Computed values

tetragonal BaPdPtGe2 (I-4m2) was studied in DFT (r2SCAN), where its density equals 8.67 g/cm³.
Within DFT (r2SCAN), Hf2MnPt (P4/mmm) is found to have a volume of 16.8 Å³ per atom.
Within r2SCAN with HSE06 band edges, a hydrogen interstitial defect in orthorhombic BaSiN2 (Cmce) (at the chemical potential limit most favorable to the defect) is found to have a formation energy with Fermi level in mid gap of 1.57 eV.
Within DFT (r2SCAN), rhombohedral BaCuF6 (R-3m) is found to have a permittivity at 633 nm (ε1) of 3.2 and a permittivity at 633 nm (ε2) of 1.0.
Within r2SCAN+U, tetragonal LiYCu2O4 (I4/mmm) is found to have a formation energy of -1.91 eV per atom.
Within r2SCAN+SOC, tetragonal CdIn2F4 (I4/mmm) is found to have a valence spin splitting of 0.00 meV, a valence spin splitting coefficient α of 0.00 eV Å, a conduction spin splitting of 0.00 meV and a conduction spin splitting coefficient α of 0.00 eV Å.
Within r2SCAN+rVV10, a-Si29.8Sr5.3O64.9 (remark: a learned potential made the glass; this method failed its lab check; its conductivities tend to be low) is found to have a Allen-Feldman thermal conductivity (100 K) of 0.405 W/(m K), a Allen-Feldman thermal conductivity (150 K) of 0.553 W/(m K), a Allen-Feldman thermal conductivity (200 K) of 0.657 W/(m K), a Allen-Feldman thermal conductivity (250 K) of 0.734 W/(m K), a Allen-Feldman thermal conductivity (400 K) of 0.874 W/(m K) and a Allen-Feldman thermal conductivity (500 K) of 0.926 W/(m K).
Within DD-RSH-CAM, palladium on the aluminum site in orthorhombic magnesium aluminate (Cmcm) (1/12 substitution) (remark: doubtful) is found to have a calculated widest gap near the Fermi level of 4.868 eV.
hexagonal Zr3RhIrAuZn3 (P-6) was studied in DFT (r2SCAN), where its bulk modulus equals 151 GPa.
cubic Ni3Ga (Pm-3m) was studied in DFT (r2SCAN), where its largest atomic moment equals 0.38 μB, its magnetisation equals 0.25 T, its size of the spin polarisation at Fermi level equals 59 % and its lead of parallel spins over the best other order equals 30 meV per magnetic atom. Experiment gives Ni3Ga (Pm-3m) a saturation moment per atom of 0.029 μB (doped with 0.1 at.% Fe; printed per Fe atom, magnetization).
monoclinic La3CuO4N (C2/m) was studied in DFT (r2SCAN), where its density equals 6.90 g/cm³ and its cohesive energy equals 6.18 eV/atom.
tetragonal MgTaRu2 (P4/mmm) was studied in DFT (PBEsol), where its lowest optical phonon at the zone centre (negative if imaginary) equals 105.8 cm⁻¹.
Within r2SCAN with HSE06 band edges, a zinc antisite on the magnesium site in monoclinic MgZn2(AsO4)2 (P21/c) (at the chemical potential limit most favorable to the defect) is found to have a formation energy with Fermi level in mid gap of 0.17 eV.
a-GeTeS (atomic ratio Ge:Te:S = 32:35:33) was studied in r2SCAN+rVV10 (remark: a learned potential made the glass), where its harmonic heat capacity (100 K) equals 0.206 J/(g K), its harmonic heat capacity (150 K) equals 0.249 J/(g K), its harmonic heat capacity (200 K) equals 0.273 J/(g K), its harmonic heat capacity (250 K) equals 0.287 J/(g K), its harmonic heat capacity (300 K) equals 0.295 J/(g K) and its harmonic heat capacity (400 K) equals 0.305 J/(g K).
hexagonal ordered Si0.5Ge0.5 (P63mc) was studied in Tersoff (force field), where its lowest optical phonon at the zone centre (negative if imaginary) equals 86.81 cm⁻¹.
cubic InMo4Se8 (F-43m) was studied in DFT (r2SCAN), where its formation energy equals -0.67 eV per atom.
Within DFT (r2SCAN), orthorhombic K2PdS2 (Immm) is found to have a mean phonon frequency (K) of 117 cm-1, a mean phonon frequency (Pd) of 149 cm-1 and a mean phonon frequency (S) of 226 cm-1.
PuNi4 (C2/m) was studied in DFT (r2SCAN), where its shear modulus equals 65.1 GPa, its Young's modulus equals 171 GPa, its Poisson ratio equals 0.31, its density equals 11.7 g/cm³, its hydrostatic bulk modulus equals 152 GPa and its universal anisotropy index equals 0.18. Measurements on it find a density of 11.3 g/cm³ (PuNi4 type, monoclinic, X-ray).
tetragonal Ag2AlGeS4 (I-4) was studied in DFT (r2SCAN), where its field gradient Vzz (Al) equals 0.127 ×10²¹ V/m², its field gradient's asymmetry (Al) equals 0.21, its quadrupole coupling size (Al) equals 0.450 MHz, its highest NQR line (Al) equals 0.134 MHz, its field gradient Vzz (Ge) equals -0.88 ×10²¹ V/m² and its field gradient's asymmetry (Ge) equals 0.00.
monoclinic NiRu3As6P2 (P2/m) was studied in DFT (r2SCAN), where its shear modulus equals 105 GPa, its Young's modulus equals 257 GPa, its Poisson ratio equals 0.23, its density equals 7.51 g/cm³, its hydrostatic bulk modulus equals 154 GPa and its universal anisotropy index equals 0.56.
PtSnO4 (C2/m) was studied in r2SCAN+SOC, where its valence spin splitting equals 0.00 meV, its valence spin splitting coefficient α equals 0.00 eV Å, its conduction spin splitting equals 0.00 meV and its conduction spin splitting coefficient α equals 0.00 eV Å.
Within MACE-MPA-0 (machine-learned potential), CrB-type nickel monoboride (applied [100]–[010] shear of +2.25%) is found to have a lowest optical phonon at the zone centre (negative if imaginary) of 195.8 cm⁻¹.
Within r2SCAN with HSE06 band edges, Al vacancy in CuAl3P2Se2 (P-4m2) (site 2f at 0.5 0.5 0.26) (remark: further charges may be stable) is found to have a transition level above valence band (-2/-3) of 1.12 eV and a transition level below conduction band (-2/-3) of 0.78 eV.
Within rMS-RPBEl, a (010)-oriented surface of orthorhombic NpPt (Cmcm) (slab thickness = 20.6 Å) (remark: doubtful: it includes the strain energy of another functional's geometry) is found to have a surface energy of 1.03 J/m².
Within DFT (r2SCAN), cubic uranium dinitride (Fm-3m) is found to have a distance to the next valence band of 1.69 eV.
Within r2SCAN+rVV10 with HSE06 band edges, Fm-3m PbSe(110) on I-42d CuInTe2(110) is found to have a valence offset (film less substrate) of -0.145 eV and a conduction offset (film less substrate) of -0.665 eV.
triclinic C4H10BaN8O6 (P-1) was studied in r2SCAN+rVV10, where its bulk over shear modulus equals 2.57, its longitudinal sound speed equals 4.03 km/s, its transverse sound speed equals 2.04 km/s, its mean sound speed equals 2.29 km/s, its Debye temperature equals 318 K and its minimum lattice thermal conductivity equals 0.99 W/(m K).
Within DFT (r2SCAN), amorphous Si56Al39Ti5 oxide (remark: a learned potential made the glass) is found to have a formation energy of -2.980 eV/atom.
Within DFT (r2SCAN), Al substituting for Ag in Ag (Fm-3m) (1 in 27) is found to have a lattice constant a of 4.098 Å, a mean distance from the doped site to its 12 nearest neighbours of 2.876 Å and a change in volume per atom of -0.324 %.
Within hybrid DFT (HSE06), vanadium on the cadmium site (site 3 of 3) in tetragonal ordered Mg0.125Cd0.875Te (I-42m) (1/14 substitution) (remark: doubtful: it includes the strain energy of another functional's geometry) is found to have a substitution energy of 0.07 eV.
Within DFT (r2SCAN), orthorhombic MgGa4S7 (Pmn21) is found to have a distance to the next valence band of 0.00 eV.
Y3Pt7Au2 (R-3m) was studied in DFT (r2SCAN), where its interband ε2 (3 eV) equals 12 and its interband ε2 (5 eV) equals 6.2.